Formula, Symmetry, System, Method, Result
IrPtCu₂, R-3m, -, r2SCAN, energy above hull 87 meV/atom; cohesive energy 5.19 eV/atom; states at Fermi level 0.89 per eV per atom; unenhanced Sommerfeld coefficient 8.36 mJ/(mol K²); density 15.98 g/cm³; formation energy with spin-orbit coupling -0.046 eV/atom
Sm₂Co(SO₄)₂(TeO₃)₂, P-1, -, r²SCAN+U, isochoric heat capacity (50 K) 80 J/(mol K); isochoric heat capacity (100 K) 181 J/(mol K); isochoric heat capacity (200 K) 300 J/(mol K); isochoric heat capacity (298 K) 372 J/(mol K); isochoric heat capacity (600 K) 466 J/(mol K); isochoric heat capacity (1000 K) 500 J/(mol K)
YMg₅In₆, Immm, -, r2SCAN, energy above hull 29 meV/atom; cohesive energy 2.49 eV/atom; states at Fermi level 0.39 per eV per atom; unenhanced Sommerfeld coefficient 11.2 mJ/(mol K²); density 5.35 g/cm³
NbZnAl, Amm2, -, r2SCAN, energy above hull 8 meV/atom; cohesive energy 4.23 eV/atom; states at Fermi level 0.22 per eV per atom; unenhanced Sommerfeld coefficient 1.56 mJ/(mol K²); density 6.76 g/cm³
C₅H₈F₄N₂O, C2/c, -, r²SCAN+rVV10, isochoric heat capacity (50 K) 58 J/(mol K); isochoric heat capacity (100 K) 98 J/(mol K); isochoric heat capacity (200 K) 152 J/(mol K); isochoric heat capacity (298 K) 202 J/(mol K); isochoric heat capacity (600 K) 322 J/(mol K); isochoric heat capacity (1000 K) 398 J/(mol K)
Ba₂Sr₃Zn₇, P-62m, -, r2SCAN, energy above hull 20 meV/atom; cohesive energy 1.85 eV/atom; states at Fermi level 0.69 per eV per atom; unenhanced Sommerfeld coefficient 19.4 mJ/(mol K²); density 4.52 g/cm³
Ta2NbFe3, P4/mmm, -, r2SCAN, energy above hull 63 meV/atom; cohesive energy 6.07 eV/atom; states at Fermi level 0.67 per eV per atom; unenhanced Sommerfeld coefficient 9.54 mJ/(mol K²); density 11.94 g/cm³; formation energy with spin-orbit coupling -0.021 eV/atom
FePt₈Zn₂, C2/m, -, r2SCAN, energy above hull 59 meV/atom; cohesive energy 5.14 eV/atom; states at Fermi level 0.80 per eV per atom; unenhanced Sommerfeld coefficient 20.8 mJ/(mol K²); density 17.89 g/cm³; formation energy with spin-orbit coupling -0.297 eV/atom
CaAlGe, P-6m2, -, r2SCAN, energy above hull 26 meV/atom; cohesive energy 3.72 eV/atom; states at Fermi level 0.24 per eV per atom; unenhanced Sommerfeld coefficient 1.65 mJ/(mol K²); density 3.41 g/cm³
TaCoIrAl, Pmmm, -, PBEsol+DMFT, electronic heat capacity coefficient γ 13.780 mJ/(mol K²)
NbCo₂Pb, Fm-3m, on the lattice of NbCo2Sn, PBEsol+DMFT, electronic heat capacity coefficient γ 27.484 mJ/(mol K²)
ordered In₀.₈Ga₀.₂Sn, Cmmm, -, r2SCAN, energy above hull 135 meV/atom; cohesive energy 2.74 eV/atom; states at Fermi level 0.50 per eV per atom; unenhanced Sommerfeld coefficient 2.38 mJ/(mol K²); density 7.17 g/cm³; formation energy with spin-orbit coupling 0.139 eV/atom